DFT results

Sr2TiPt4Ge3 (P-4m2, #115) by DFT-r2SCAN -> germanium 4p occupation number per atom 3.1, Ge 4p-band center vs. EF (occupied states) -3.61 eV
AlSiSe (R-3m) by DFT-HSE06 -> computed electronic band gap 1.79 eV
Ba3Pt8In (R3m, #160) by DFT-r2SCAN -> electric field gradient (EFG) Vzz at indium nuclei -1.07 ×10²¹ V/m², η of the EFG at In 0.00, unsigned quadrupole coupling constant (QCC) of In 19.9 MHz, highest zero-field quadrupole resonance frequency of the In nuclei 3.32 MHz
CsSbCl6 (C2/c) by r2SCAN+rVV10 -> Pugh ratio (K/G) 1.79, longitudinal sound velocity 2.69 km s⁻¹, transverse sound velocity 1.52 km s⁻¹, mean sound speed 1.69 km s⁻¹, Debye temperature θD 164 K, minimum lattice thermal conductivity 0.34 W m-1 K-1
Ca2IrCuAl4 (Amm2) by DFT-r2SCAN -> N(EF) including spin-orbit coupling 0.39 per eV per atom, E_coh (SOC) 4.17 eV per atom
Ca5TeSe4 (I4/m, #87), (110)-oriented surface, terminated by a half-occupied layer of CaTe over CaSe, from the bulk band edges by DFT-HSE06 -> CBM depth below vacuum 2.64 eV
MnGa2O4 (Fd-3m, #227), at T = 300 K by r2SCAN+U -> lattice thermal conductivity (kL) 16 W m-1 K-1, lattice thermal conductivity without isotope scattering 16 W m-1 K-1, polycrystalline lattice thermal conductivity (100 nm grain size) 7.8 W m-1 K-1, phononic thermal diffusivity 5.5 mm²/s, isochoric heat capacity per unit volume 2.94 MJ/(m³ K), heat-capacity-weighted phonon–phonon linewidth in per cent of frequency 1.8
LaGa2Ge2 (I4/mmm, #139) by r2SCAN+D3(BJ)-ATM -> density of electronic states g(E) within roughly 0.2 eV on either side of the Fermi level 0.345 states/eV per atom